DFT results

PET-OMat-S (machine-learned potential) predicts that Nb3Cu2Al [P4/mmm] has a frequency of the lowest Γ-point optical mode (negative values denote imaginary frequencies) of 89.42 cm^-1.
r2SCAN+rVV10 predicts that a (202̄1)-oriented ScTe surface [P6₃/mmc] has a surface energy γ of 0.81 J m-2.